DFT results

Within r²SCAN, Y3Mg3Rh2Ir [P-62m] is found to have an unscreened intraband plasma energy of 3.24 eV, a lowest volume plasmon energy E_p of 11.84 eV, a plasmonic figure of merit −ε′/ε″ at 633 nm of 0.19, a solar absorptance of an opaque sample of 39 %, a luminous transmittance of a 10 nm thick film of 22 % and a width of the hyperbolic frequency range of 0.00 eV.
Within r²SCAN, TbZnSn(10-14) surface [P63/mmc] (Zn termination above Sn) is found to have a vertical relaxation of surface zinc (negative towards the centre of the slab) of -0.54 Å.
Within r2SCAN shifted to the HSE06 gap, Ba2UO2N2 [I4/mmm] is found to have a theoretical E_onset − E_g of 0.27 eV, a direct optical absorption onset E_onset at 10 μm⁻¹ of 2.25 eV, an α at 589 nm (direct transitions only) of 0.00 per μm and an ideal solar cell efficiency η (thickness L = 0.5 μm, direct absorption) of 16.3 %.
RbYPuBr6 [P-31c] was studied in r2SCAN+rVV10, where its total magnetic moment per atom equals 0.7 μB per atom.
Within r²SCAN, Sc2MnZrO6 [R3] is found to have a total magnetic moment per atom of 0.5 μB per atom.
The (010) face of SrHfO3 (strontium hafnate) [Cmcm] (O termination above Hf2O2, from the bulk band edges) was studied in r²SCAN, where its surface IP equals 6.0 eV.
SrRhTeO6 [P-31c] was studied in r2SCAN shifted to the HSE06 gap, where its long-wavelength index of refraction equals 2.14, its optical permittivity ε_opt equals 4.58, its refractive index at 589 nm equals 2.38, its long-wavelength birefringence equals 0.297, its 589 nm birefringence equals 1.386 and its direct optical absorption onset E_onset at 1 μm⁻¹ equals 1.89 eV.
Within HSE06, Cs8Pb7SnO12 [P21/m] is found to have a theoretical band gap E_g of 3.1 eV.
Within SCAN+rVV10, V2Se3Te [P-6m2] is found to have a ΔH_f of -0.7 eV per atom.
Ca2PdAg6 [C2/m] was studied in r²SCAN, where its volume-specific absorption cross-section σ_abs/V of a small sphere in H₂O (400–700 nm) equals 41 μm²/μm³ and its volume-specific absorption cross-section σ_abs/V of a small sphere in H₂O (700–1350 nm) equals 3.4 μm²/μm³.
Within PBEsol, Ga3AlP3Sb [Amm2] (on the lattice of Ga3AlAs3Sb) is found to have a lowest ω_opt(Γ) (< 0 if imaginary) of 56.70 cm-1.
Y2Fe2O7 [Fd-3m] was studied in r2SCAN+U, where its n(Y 4d) per atom summed over filled states equals 1.1, its mean energy of the filled yttrium 4d states measured from the Fermi level equals -3.45 eV, its n(Fe 3d) per atom summed over filled states equals 5.6, its mean energy of the filled iron 3d states measured from the Fermi level equals -6.17 eV, its n(O 2p) per atom summed over filled states equals 5.0 and its mean energy of the filled oxygen 2p states measured from the Fermi level equals -2.96 eV.
V2OF5 [P1] was studied in r2SCAN+U, where its pressure coefficient of the band gap dE_g/dP equals -37.8 meV/GPa, its theoretical V(dE_g/dV) equals 0.85 eV, its theoretical logarithmic volume derivative of the minimum direct bandgap equals 0.84 eV, its d ln M/d ln V equals 0.03 and its K equals 22.5 GPa.
Within r²SCAN, Pb2SnS2Se [P3m1] (remark: doubtful) is found to have a hole eff. mass (directional harmonic avg.) of 0.104 m0.
Within r2SCAN+rVV10, orthorhombic perovskite YScO3(001) on top of orthorhombic LaInO3(100) is found to have a work of separation per unit area of 2.78 J/m2, a closest atomic contact across the interface of 2.07 Å and an interface dipole barrier of -0.41 eV.
Within r2SCAN+rVV10, the (110) surface of AgInAl4Te8 [C2] (ending in half a plane of Te over AgAl2 and, on the other side, ending in half a plane of Te over Te) is found to have a mean E_surf of 0.58 J/m2 and a half the trace of the mean surface stress tensor (tensile positive) of 0.5 N/m.
VRhSb [F-43m] was studied in HSE06, where its total magnetic moment per atom equals 0.4 μB per atom.
Within r²SCAN, TlGdBeF6 [P21/m] is found to have a modulus of the Gd atomic spin moment with SO coupling of 6.84 μB and a total spin mag. moment incl. SO coupling of 6.97 μB per formula unit.
Within r2SCAN with HSE06 band edges, BaSi on Si(110), with segregated In (remark: this method failed its lab check) is found to have an n-type SBH of 0.59 eV and a p-type SBH of 0.53 eV.
C7H7NO4S [P21/c] was studied in r2SCAN+rVV10, where its electron eff. mass (28° off the (100) normal) equals 3.2 m0, its electron effective mass along a direction 8° from [10−1] equals 11 m0 and its effective electron mass in the b direction equals 20 m0.
AgBi2SbO6 [R3] was studied in HSE06, where its optical permittivity ε_opt equals 5.14, its n equals 2.27, its birefringence equals 0.078, its electronic zero-frequency reflectivity R(0) equals 0.150 and its high-frequency polarizability α_∞ equals 20.3 Å³ per formula unit.
HgIn2Te4 [I-42m] was studied in LAK, where its ΔH_f equals -0.4 eV per atom.
The (0001) surface of Ti3IrPtIn3 [P-6] (ending in half a plane of Ti over IrPtIn3) was studied in r²SCAN, where its electron work function equals 3.5 eV.
Within r²SCAN, La2SiO5 [P21/c] (at 600 K) is found to have a wavenumber below which modes carry 50% of the heat in a polycrystal with 100 nm grains of 52 cm-1 and a wavenumber below which modes carry 90% of the heat in a polycrystal with 100 nm grains of 446 cm-1.